r2SCAN+rVV10 with HSE06 band edges predicts that interstitial H in VOF3 [P21/c] (in equilibrium with the phases into which the crystal would decompose) has a charge-state +1 formation energy (EF at the VB maximum) of -2.93 eV and a charge-state 0 formation energy (EF at the VB maximum) of 0.68 eV.
r2SCAN with HSE06 band edges gives interstitial O in Bi7Ta3O18 [P1] (in the growth that favours it most) (remark: further charges may be stable) a charge-state 0 formation energy (EF at the VB maximum) of 2.30 eV.
r2SCAN+rVV10 with HSE06 band edges predicts that the N_{Se} defect in Rb2CuTaSe4 [Fddd, no. 70] (under the most favorable growth conditions for the defect) (remark: further charges may be stable) has a charge-state 0 formation energy (EF at the VB maximum) of 2.36 eV and a charge-state -1 formation energy (EF at the VB maximum) of 3.60 eV.
r2SCAN with HSE06 band edges predicts that the V_{Mg} defect in dolomite (calcium magnesium carbonate) (under the most favorable growth conditions for the defect) (remark: further charges may be stable) has a charge-state -1 formation energy (EF at the VB maximum) of 5.01 eV and a charge-state -2 formation energy (EF at the VB maximum) of 7.64 eV.
r2SCAN with HSE06 band edges predicts that the Cl_{O} defect in Y4Zr3O12 [P-1, no. 2] (2i site, fractional coordinates 0.41, 0.58, 0.18, growth regime where this defect forms most readily) has a charge-state +1 formation energy (EF at the VB maximum) of -1.97 eV and a charge-state 0 formation energy (EF at the VB maximum) of 2.88 eV.
r2SCAN+rVV10 with HSE06 band edges predicts that the S_{F} defect in PtOF2 [Pca21, no. 29] (4a site at x = 0.16, y = 0.73, z = 0.17, in equilibrium with the competing phases the host would decompose into) has a charge-state 0 formation energy (EF at the VB maximum) of 3.20 eV.
r2SCAN with HSE06 band edges predicts that the Sb_{Bi} defect in Hf3Ni4Bi4 [I-42m, no. 121] (Wyckoff site 4e at 0, 0, 0.27, growth conditions giving the lowest defect formation energy) has a charge-state 0 formation energy (EF at the VB maximum) of -0.06 eV.
r2SCAN+rVV10 with HSE06 band edges gives the Sb_{Al} defect in Al4SbAs3 [P-43m, no. 215] (under the most favorable growth conditions for the defect) a charge-state +2 formation energy (EF at the VB maximum) of 0.42 eV, a charge-state +1 formation energy (EF at the VB maximum) of 1.04 eV, a charge-state 0 formation energy (EF at the VB maximum) of 2.05 eV and a charge-state -1 formation energy (EF at the VB maximum) of 3.83 eV.
r2SCAN with HSE06 band edges gives the N_{S} defect in CuHg2InS4 [Pmn21, no. 31] (Wyckoff site 2a, (x, y, z) = (0, 0.16, 0.65), atomic chemical potentials minimizing the defect formation energy) a charge-state +1 formation energy (EF at the VB maximum) of 4.76 eV, a charge-state 0 formation energy (EF at the VB maximum) of 4.02 eV and a charge-state -1 formation energy (EF at the VB maximum) of 4.05 eV.
r2SCAN+rVV10 with HSE06 band edges gives N on Te's site in BiSb3Te6 [R-3m] (site 18h at 0.16 0.84 0.12, in the growth that favours it most) a charge-state 0 formation energy (EF at the VB maximum) of 3.08 eV and a charge-state -1 formation energy (EF at the VB maximum) of 3.08 eV.
r2SCAN with HSE06 band edges gives the V_{Cu} defect in tetragonal chalcocite (copper(I) sulfide) (under the most favorable growth conditions for the defect) a charge-state 0 formation energy (EF at the VB maximum) of 1.05 eV and a charge-state -1 formation energy (EF at the VB maximum) of 1.12 eV.
r2SCAN with HSE06 band edges gives the O_{N} defect in ScWN3 [R3c, no. 161] (equilibrated with the crystal's decomposition phases) a charge-state +1 formation energy (EF at the VB maximum) of -1.66 eV and a charge-state 0 formation energy (EF at the VB maximum) of 0.78 eV.
r2SCAN+rVV10 with HSE06 band edges gives the V_{I} defect in RbI3 (rubidium triiodide) [Pnma, no. 62] (Wyckoff 4c, x = 0.34, y = 0.25, z = 0.35, at equilibrium with the competing phases the host would decompose into) (remark: From another starting structure this defect rearranged the whole cell, so a lower form exists, its energies are upper limits, and its levels may be wrong) a charge-state +1 formation energy (EF at the VB maximum) of -0.13 eV, a charge-state 0 formation energy (EF at the VB maximum) of 0.86 eV and a charge-state -1 formation energy (EF at the VB maximum) of 2.13 eV.
r2SCAN with HSE06 band edges gives Bi vacancy in AgBiSCl2 [Cmcm] (in the growth that favours it most) a charge-state +1 formation energy (EF at the VB maximum) of 2.00 eV, a charge-state -1 formation energy (EF at the VB maximum) of 2.98 eV, a charge-state -2 formation energy (EF at the VB maximum) of 3.35 eV and a charge-state -3 formation energy (EF at the VB maximum) of 3.87 eV.
r2SCAN+rVV10 with HSE06 band edges predicts that the V_{K} defect in KDyS2 [R-3m, no. 166] (under the most favorable growth conditions for the defect) has a charge-state +1 formation energy (EF at the VB maximum) of 1.20 eV, a charge-state 0 formation energy (EF at the VB maximum) of 1.43 eV and a charge-state -1 formation energy (EF at the VB maximum) of 1.76 eV.
r2SCAN with HSE06 band edges predicts that the S_{i} defect in olivine-type Mg2GeS4 (under the most favorable growth conditions for the defect) has a charge-state +4 formation energy (EF at the VB maximum) of 0.72 eV, a charge-state +3 formation energy (EF at the VB maximum) of 0.40 eV, a charge-state +2 formation energy (EF at the VB maximum) of -0.08 eV, a charge-state +1 formation energy (EF at the VB maximum) of 0.69 eV, a charge-state 0 formation energy (EF at the VB maximum) of 1.48 eV and a charge-state -1 formation energy (EF at the VB maximum) of 4.71 eV.